Simulation summary

compound	space group	case	method	remark	result
Au<sub>12</sub>Ag<sub>3</sub>Sb	P4/mmm, No. 123	-	r²SCAN	-	electric field gradient V<sub>zz</sub> at Sb 8.78 ×10²¹ V/m²; antimony electric field gradient (EFG) asymmetry parameter 0.00; magnitude of the Sb quadrupole coupling constant 115 MHz; highest nuclear quadrupole resonance frequency of antimony 34.6 MHz
Ti<sub>3</sub>O<sub>7</sub>H<sub>2</sub>	C2/m, No. 12	-	r2SCAN+rVV10	-	band-gap shift per unit pressure -13.4 meV/GPa; calculated band gap volume deformation potential 0.77 eV; calculated V(∂E<sub>g</sub>^dir/∂V) 1.00 eV; hydrostatic bulk modulus 57.2 GPa
AgPF4	P4/mmm	-	r²SCAN	-	lowest zone-centre optic mode frequency (negative when imaginary) -475.2 cm^-1; mean clamped-ion dielectric constant 3.994; polarization-averaged long-wavelength refractive index 1.998
Mn<sub>2</sub>CoBa<sub>3</sub>O<sub>9</sub>	C2/m, No. 12	-	r2SCAN+U	-	Pugh's ductility index (B/G) 1.79; longitudinal wave velocity 5.80 km/s; transverse sound velocity 3.28 km/s; average acoustic velocity 3.65 km/s; Θ<sub>D</sub> 464 K; minimum lattice thermal conductivity 1.3 W/(m K)
NaBS<sub>2</sub>O<sub>8</sub>	P2/c, No. 13	substitutional beryllium impurity at the boron site (BeB)	r2SCAN with HSE06 band edges	further charges may be stable	number of singly occupied orbitals in the 0 charge state 1; number of singly occupied orbitals in the -1 charge state 0.00
SnKAs	P6<sub>3</sub>mc, No. 186	p-type carriers	r2SCAN with spin–orbit coupling	The undoped crystal's own electrons and holes change the coefficient by 10 μV/K or more up to 10¹⁸ per cm³ at 900 K, and the second set's often at heavier doping and lower temperature too. Those values hang on the gap, and on giving electrons and holes the same relaxation time. r2SCAN usually makes a gap too narrow. HSE06 gives these bands a gap of 0.87 eV	S at carrier concentration 1e+18 cm⁻³ and T = 600 K 536 μV K⁻¹; S at carrier concentration 1e+19 cm⁻³ and T = 600 K 341 μV K⁻¹; S at carrier concentration 1e+20 cm⁻³ and T = 600 K 160 μV K⁻¹
huntite-type YGa<sub>3</sub>B<sub>4</sub>O<sub>12</sub>	-	-	HSE	-	calculated band gap E<sub>g</sub> 6.73 eV
K2BiRuO6	Fm-3m	-	r²SCAN	doubtful	mean atomic volume 14.6 Å³ per atom
Mn<sub>2</sub>LaC<sub>3</sub>	Cmcm, No. 63	-	r²SCAN	-	maximum integrated spin magnetization within an atomic sphere 1.62 μ_B; ΔE (lowest non-altermagnetic order minus lowest altermagnetic order) -150 meV per magnetic atom
Al<sub>4</sub>Co<sub>5</sub>Ge	P4/mmm, No. 123	-	r²SCAN	-	minimum cobalt–germanium bond distance d<sub>min</sub> 2.43 Å; minimum cobalt–aluminum bond distance d<sub>min</sub> 2.44 Å
LaRh6In5	Cmmm	-	r²SCAN	-	ε″ (interband, 3 eV) 13; ε″ (interband, 5 eV) 9.7
KLiIrCl6	P-31c	-	r2SCAN+rVV10	-	volume magnetization μ<sub>0M</sub> 0.050 T
PbCl<sub>2</sub>	P2<sub>1</sub>/m, No. 11	+1.5% biaxial strain in the (100) plane	r²SCAN	without LO-TO splitting	highest phonon wavenumber at q = 0 (without LO–TO splitting) 190 cm^-1
WMoSSe3	P21/m	sheet, 2 layers	r2SCAN+D3(BJ)	-	energy of cleavage 0.47 J/m^2
BeFe<sub>14</sub>Th<sub>3</sub>	P-62m, No. 189	-	r2SCAN with spin-orbit coupling, self-consistent	-	magnetic anisotropy energy density K calculated self-consistently with r²SCAN 2.82 MJ/m³; E<sub>MCA</sub> per magnetic atom (self-consistent r2SCAN+SOC) 0.342 meV
Ti<sub>8</sub>Si	I4/mmm, No. 139	-	r²SCAN	-	L* value 77; a* 2; CIELAB b* -1; C* value in CIELAB color space 2